Within r²SCAN+rVV10 with HSE06 band edges, the orthorhombic ZnGeN2(100)/orthorhombic AlInN2(010) [wurtzite (10-10)] heterointerface is found to have a barrier height for holes going from ZnGeN2 to AlInN2 of -0.00672 eV and a barrier height for electrons going from AlInN2 to ZnGeN2 of 0.743 eV. Within r²SCAN+rVV10 with HSE06 band edges, the cubic ZnSe(100)/orthorhombic AlInN2(100) [wurtzite (11-20)] heterointerface is found to have a barrier height for holes going from ZnSe to AlInN2 of 0.02 eV and a barrier height for electrons going from AlInN2 to ZnSe of -0.16 eV. Within r²SCAN+rVV10 with HSE06 band edges, the trigonal AgScSe2(0001)/tetragonal SrWO4(112) heterointerface is found to have a barrier height for holes going from AgScSe2 to SrWO4 of 4.12 eV and a barrier height for electrons going from SrWO4 to AgScSe2 of -0.48 eV. Within r²SCAN+rVV10 with HSE06 band edges, the orthorhombic KCuO2(010)/rhombohedral MoS2(0001) heterointerface, coincidence cell 2 is found to have a barrier height for holes going from KCuO2 to MoS2 of -0.0602 eV and a barrier height for electrons going from MoS2 to KCuO2 of 1.47 eV. the rhombohedral CaMgC2O6(10-11)/hexagonal CuAlO2(11-20) heterointerface was studied in r²SCAN+rVV10 with HSE06 band edges, where its barrier height for holes going from CaMgC2O6 to CuAlO2 equals -2.73 eV and its barrier height for electrons going from CuAlO2 to CaMgC2O6 equals 0.964 eV. the tetragonal PtS(101)/cubic KCl(100) heterointerface was studied in r²SCAN+rVV10 with HSE06 band edges, where its barrier height for holes going from PtS to KCl equals 2.86 eV and its barrier height for electrons going from KCl to PtS equals -2.16 eV. the zircon-type YVO4(110)/rhombohedral B6P(0001) heterointerface was studied in r²SCAN+rVV10 with HSE06 band edges, where its barrier height for holes going from YVO4 to B6P equals -2.84 eV and its barrier height for electrons going from B6P to YVO4 equals -1.59 eV. the cubic InAs(110)/cubic GaP(110) heterointerface was studied in r²SCAN+rVV10 with HSE06 band edges, where its barrier height for holes going from InAs to GaP equals 0.293 eV and its barrier height for electrons going from GaP to InAs equals -1.63 eV. R-3m Ba3Nb2O8(01-12) on F-43m BAs(110) was studied in r²SCAN+rVV10 with HSE06 band edges, where its barrier height for holes going from Ba3Nb2O8 to BAs equals -2.94 eV and its barrier height for electrons going from BAs to Ba3Nb2O8 equals 1.49 eV. Within r²SCAN+rVV10 with HSE06 band edges, the tetragonal AlInP2(100) [zincblende (110)]/rhombohedral LaCuO2(01-12) heterointerface is found to have a barrier height for holes going from AlInP2 to LaCuO2 of 0.576 eV and a barrier height for electrons going from LaCuO2 to AlInP2 of -1.05 eV. the trigonal Ag2BaS2(10-11)/orthorhombic CsPbBr3(010) heterointerface was studied in r²SCAN+rVV10 with HSE06 band edges, where its barrier height for holes going from Ag2BaS2 to CsPbBr3 equals 0.363 eV and its barrier height for electrons going from CsPbBr3 to Ag2BaS2 equals 0.683 eV. the cubic Cu3VS4(100)/TiO2(112) [I41/amd] heterointerface was studied in r²SCAN+rVV10 with HSE06 band edges, where its barrier height for holes going from Cu3VS4 to TiO2 equals 2.61 eV and its barrier height for electrons going from TiO2 to Cu3VS4 equals 1.02 eV. Within r²SCAN+rVV10 with HSE06 band edges, the tetragonal CdZnTe2(112) [zincblende (110)]/trigonal MgCl2(0001) heterointerface is found to have a barrier height for holes going from CdZnTe2 to MgCl2 of 3.63 eV and a barrier height for electrons going from MgCl2 to CdZnTe2 of -1.84 eV. Within r²SCAN+rVV10 with HSE06 band edges, the rhombohedral KBrO3(11-20)/trigonal CaCd2P2(0001) heterointerface is found to have a barrier height for holes going from KBrO3 to CaCd2P2 of -3.60 eV and a barrier height for electrons going from CaCd2P2 to KBrO3 of -0.43 eV. Within r²SCAN+rVV10 with HSE06 band edges, the cubic GaP(110)/rhombohedral RbHoS2(11-20) heterointerface, coincidence cell 2 (remark: 4f levels left out) is found to have a barrier height for holes going from GaP to RbHoS2 of 0.863 eV and a barrier height for electrons going from RbHoS2 to GaP of -0.0797 eV. the cubic Xe(100)/orthorhombic Sb2Se3(100) heterointerface was studied in r²SCAN+rVV10 with HSE06 band edges, where its barrier height for holes going from Xe to Sb2Se3 equals -2.60 eV and its barrier height for electrons going from Sb2Se3 to Xe equals 3.03 eV. the cubic KZnF3(110)/rhombohedral BaTiO3(11-20) heterointerface was studied in r²SCAN+rVV10 with HSE06 band edges, where its barrier height for holes going from KZnF3 to BaTiO3 equals -1.63 eV and its barrier height for electrons going from BaTiO3 to KZnF3 equals 1.08 eV. the monoclinic Al2O3(100)/cubic RbCl(100) heterointerface was studied in r²SCAN+rVV10 with HSE06 band edges, where its barrier height for holes going from Al2O3 to RbCl equals -0.446 eV and its barrier height for electrons going from RbCl to Al2O3 equals -0.100 eV. Within r²SCAN+rVV10 with HSE06 band edges, the pyrochlore Gd2Ti2O7(110)/cubic Ge(110) heterointerface (remark: 4f levels left out) is found to have a barrier height for holes going from Gd2Ti2O7 to Ge of -3.67 eV and a barrier height for electrons going from Ge to Gd2Ti2O7 of 0.15 eV. the M'-type GdTaO4(010)/orthorhombic YF3(101) heterointerface was studied in r²SCAN+rVV10 with HSE06 band edges (remark: 4f levels left out), where its barrier height for holes going from GdTaO4 to YF3 equals 1.99 eV and its barrier height for electrons going from YF3 to GdTaO4 equals -2.72 eV. Within r²SCAN+rVV10 with HSE06 band edges, the cubic SrTiO3(110)/cubic CuBr(110) heterointerface is found to have a barrier height for holes going from SrTiO3 to CuBr of -2.12 eV and a barrier height for electrons going from CuBr to SrTiO3 of -0.975 eV. the monoclinic Bi2In4S9(101)/cubic Si(111) heterointerface, coincidence cell 3 was studied in r²SCAN+rVV10 with HSE06 band edges, where its barrier height for holes going from Bi2In4S9 to Si equals -1.56 eV and its barrier height for electrons going from Si to Bi2In4S9 equals -0.375 eV. Within r²SCAN+rVV10 with HSE06 band edges, the trigonal HfS2(0001)/orthorhombic ZnSiN2(100) heterointerface is found to have a barrier height for holes going from HfS2 to ZnSiN2 of 0.27 eV and a barrier height for electrons going from ZnSiN2 to HfS2 of -2.76 eV. Within r²SCAN+rVV10 with HSE06 band edges, the orthorhombic SrN6(011)/tetragonal MnF2(100) heterointerface is found to have a barrier height for holes going from SrN6 to MnF2 of -0.0472 eV and a barrier height for electrons going from MnF2 to SrN6 of 0.0493 eV.